Computed values

| formula | symmetry | theory | result | lab value |
|---|---|---|---|---|
| YbP5 | P2_1, monoclinic | HSE06 | sizes of the largest moments within atomic spheres (Yb) 0.88 μB | - |
| Ca3Ti2Si4O14 | C2/c | HSE06 | sizes of the largest moments within atomic spheres (Ti) 0.68 μB | - |
| Na2VO(P2O7) | P4bm, tetragonal | HSE06 | sizes of the largest moments within atomic spheres (V) 0.70 μB; sizes of the largest moments within atomic spheres (O) 0.10 μB | - |
| Mn2RhI6 | C2/m | HSE06 | sizes of the largest moments within atomic spheres (Mn) 4.59 μB; sizes of the largest moments within atomic spheres (Rh) 0.70 μB | - |
| AgNi(SO4)F | P-1, triclinic | HSE06 | sizes of the largest moments within atomic spheres (Ni) 1.73 μB | - |
| Cs2CrCl4F2 | C2/m, monoclinic | HSE06 | sizes of the largest moments within atomic spheres (Cr) 1.68 μB | - |
| Sr2CoGaO5 | Cmc2_1, orthorhombic | HSE06 | sizes of the largest moments within atomic spheres (Co) 2.87 μB; sizes of the largest moments within atomic spheres (O) 0.34 μB | - |
| CuV4O11 | Cm, monoclinic | HSE06 | sizes of the largest moments within atomic spheres (Cu) 0.76 μB | - |
| Fe2InI6Cl2 | P1, triclinic | HSE06 | sizes of the largest moments within atomic spheres (Fe) 3.76 μB; sizes of the largest moments within atomic spheres (Cl) 0.20 μB; sizes of the largest moments within atomic spheres (I) 0.10 μB | - |
| RbFeBr3 | C2/c, monoclinic | HSE06 | sizes of the largest moments within atomic spheres (Fe) 3.62 μB | RbFeBr3 (P63cm): ordered moment 1.6 μB (powder, for Fe, 4.5 K, triangular model, equal moments on all Fe, neutron diffraction) |
| CsKNbF6 | P-31c | HSE06 | sizes of the largest moments within atomic spheres (Nb) 0.50 μB | - |
| Rb2WSCl5 | I4mm, tetragonal | HSE06 | sizes of the largest moments within atomic spheres (W) 0.58 μB | - |
| Ba2FeNbO6 | P6_3/mmc, hexagonal | HSE06 | sizes of the largest moments within atomic spheres (Fe) 3.99 μB; sizes of the largest moments within atomic spheres (O) 0.29 μB | - |
| V(CO3)2 | P-1, triclinic | HSE06 | sizes of the largest moments within atomic spheres (V) 0.81 μB | - |
| Bi2MnCrO6 | P1, triclinic | HSE06 | sizes of the largest moments within atomic spheres (Mn) 3.33 μB; sizes of the largest moments within atomic spheres (Cr) 2.45 μB | - |
| RbMnW2O8 | C2/m | HSE06 | sizes of the largest moments within atomic spheres (Mn) 3.30 μB | - |
| Ag2Cu2Cl7 | C2/m, monoclinic | HSE06 | sizes of the largest moments within atomic spheres (Cu) 0.63 μB; sizes of the largest moments within atomic spheres (Ag) 0.20 μB; sizes of the largest moments within atomic spheres (Cl) 0.17 μB | - |
| Ba2ThMoO6 | I4/m, tetragonal | HSE06 | sizes of the largest moments within atomic spheres (Mo) 1.08 μB | - |
| Cr2XeF10 | P-1, triclinic | HSE06 | sizes of the largest moments within atomic spheres (Cr) 1.57 μB | - |
| MgHgNiF6 | P-31c, trigonal | HSE06 | sizes of the largest moments within atomic spheres (Ni) 1.76 μB | - |
| α-VO(TeO3) | P2_1/c, monoclinic | HSE06 | sizes of the largest moments within atomic spheres (V) 0.75 μB | - |
| C18H12CuS12 | P-1 | HSE06 | sizes of the largest moments within atomic spheres (Cu) 0.47 μB | - |
| Li4Cu3FeO8 | R-3m | HSE06 | sizes of the largest moments within atomic spheres (Fe) 4.02 μB; sizes of the largest moments within atomic spheres (Cu) 1.07 μB; sizes of the largest moments within atomic spheres (O) 0.44 μB | - |
| Li2CeNpF8 | I-4, tetragonal | HSE06 | sizes of the largest moments within atomic spheres (Np) 3.49 μB; sizes of the largest moments within atomic spheres (Ce) 0.94 μB | - |
| Li2MgRh2O6 | C2/m, monoclinic | HSE06 | sizes of the largest moments within atomic spheres (Rh) 0.61 μB; sizes of the largest moments within atomic spheres (O) 0.15 μB | - |
| (NH4)2VF5 | Pnma, orthorhombic | HSE06 | sizes of the largest moments within atomic spheres (V) 1.52 μB | - |
| CsMn3O6 | C2, monoclinic | HSE06 | sizes of the largest moments within atomic spheres (Mn) 3.35 μB | - |
| Rb2UBr6 | P2_1/c, monoclinic | HSE06 | sizes of the largest moments within atomic spheres (U) 1.94 μB | - |
| Ca3Cu3(PO4)4 | P2_1/c, monoclinic | HSE06 | sizes of the largest moments within atomic spheres (Cu) 0.78 μB | - |
| Li5ReO5 | C2/m, monoclinic | HSE06 | sizes of the largest moments within atomic spheres (Re) 0.89 μB | - |
| C18H8CuF4N2O4 | P-1 | HSE06 | sizes of the largest moments within atomic spheres (Cu) 0.73 μB | - |
| CuMoO4 | P-1, triclinic | HSE06 | sizes of the largest moments within atomic spheres (Cu) 0.75 μB | - |